Within r²SCAN+U, a neutral O vacancy in Sr2NiO4 (I4/mmm) is found to have a change of the net moment by a vacancy of 2.01 μB.